Calculated properties

[r2SCAN meta-GGA] Ni4PaLi (F-43m): unit-cell volume = 318.5 Å³, number of formula units Z = 4
[r2SCAN+U] Ca5FeCr2O8 (Pmmm): unit cell volume (Z = 1) = 203.0 Å³, volume per atom = 12.69 Å³
[r2SCAN meta-GGA] GeSi5 (Cmc21): unit cell volume = 528.8 Å³, number of atoms in the cell = 24
[r2SCAN+rVV10] SrTl2Te2 (R-3m): cell volume V (hexagonal axes) = 540.5 Å³, number of formula units Z = 3